* Tl4SbAsBi2 in I-4, tetragonal: r2SCAN+SOC conventional cell volume 600.2 Å³, number of formula units Z 2, volume per atom 37.51 Å³
* ScHfGa in P4/nmm, tetragonal: PET-MAD-S 1.6 (machine-learned potential) unit cell volume 127.0 Å³, number of atoms in the cell 6, volume per atom 21.17 Å³
* MgY3S in Pm-3m, cubic: LDA conventional cell volume 135.1 Å³, number of formula units Z 1
* molybdenum in Im-3m, cubic: PBEsol cell volume (2 atoms) 30.71 Å³
* Li4Cl3Br in R-3m, rhombohedral: PET-OMat-S (machine-learned potential) unit cell volume (hexagonal axes, 24 atoms) 431.6 Å³
* KAlH4P4O14 in P-1, triclinic: r2SCAN+rVV10 conventional cell volume (24 atoms) 260.9 Å³
* Li2BiIO5 in P1, triclinic: r2SCAN volume of the unit cell (72 atoms) 952.6 Å³
* SnGe3 in R3m, rhombohedral: PBE unit cell volume (hexagonal axes) 324.1 Å³, number of formula units Z 3
* SrSnP in P4/nmm, tetragonal: PBE unit cell volume (Z = 2) 174.4 Å³, volume per atom 29.07 Å³
* YScAs2O8 in I-4m2, tetragonal: LDA unit-cell volume (24 atoms) 286.1 Å³
* CuRu4Ni3 in P2/m: r2SCAN+rVV10 unit cell volume (8 atoms) 97.64 Å³
* L12 Ni3Ge in Pm-3m: PBEsol volume of the unit cell 43.83 Å³, number of formula units Z 1
* SiGe in P-4m2, tetragonal: PET-OMat-S (machine-learned potential) conventional cell volume 175.7 Å³, number of formula units Z 4
* Eu3In2P4 in Pnnm, orthorhombic: PBE0 volume of the unit cell (Z = 2) 469.8 Å³, volume per atom 26.10 Å³
* Sc8As4SbPSe2 in C2/m: r2SCAN unit-cell volume 670.4 Å³, number of atoms in the cell 32
* zinc diphosphide in R3m, rhombohedral: r2SCAN+rVV10 volume of the unit cell (hexagonal axes, Z = 3) 141.4 Å³
* Ta4Nb4V in I4/mmm, tetragonal: r2SCAN cell volume 317.9 Å³, number of atoms in the cell 18, volume per atom 17.66 Å³
* monoclinic barium bismuth oxide in C2/m, monoclinic: r2SCAN unit cell volume 332.9 Å³, number of atoms in the cell 20, volume per atom 16.64 Å³
* bismuth(III) bromide in R-3, rhombohedral: r2SCAN+D3(BJ) volume of the conventional unit cell (hexagonal axes) 854.2 Å³, number of formula units Z 6
* PdAuBi4Sb4 in C222, orthorhombic: PBEsol volume of the unit cell (Z = 2) 536.6 Å³, volume per atom 26.83 Å³
* GdHf7O15F in P1: r2SCAN unit cell volume (Z = 1) 286.6 Å³
* K3TlCl6 in P2_1/c, monoclinic: r2SCAN+rVV10 unit cell volume 589.0 Å³, number of formula units Z 2
* Nd3CuO in Cmcm, orthorhombic: r2SCAN conventional cell volume (20 atoms) 455.6 Å³
* Sn2SSe in Amm2: LDA volume of the unit cell 192.3 Å³, number of formula units Z 2, volume per atom 24.03 Å³
* Sc2RuFe in P4/mmm: PET-OMat-S (machine-learned potential) unit-cell volume (Z = 1) 64.78 Å³
* Mg4ZrPt5 in P4/mmm: r2SCAN unit cell volume (Z = 1) 160.1 Å³
* Ti2WB6 in R-3m: rSCAN unit cell volume (hexagonal axes, 27 atoms) 229.4 Å³, volume per atom 8.497 Å³
* InAl5Sb6 in Cm: SevenNet-0 (machine-learned potential) volume of the unit cell (24 atoms) 749.6 Å³, volume per atom 31.23 Å³
* SrRu2Si2 in I4/mmm, tetragonal: PBE unit cell volume 184.7 Å³, number of formula units Z 2
* Zr3TaTc4C4 in Pma2: r2SCAN unit cell volume (Z = 2) 316.8 Å³
* YHf2N3 in P-3m1, trigonal: r2SCAN+D3(BJ)-ATM volume of the unit cell (Z = 1) 74.09 Å³
* chalcopyrite silver gallium ditelluride: WC cell volume V (Z = 4) 483.1 Å³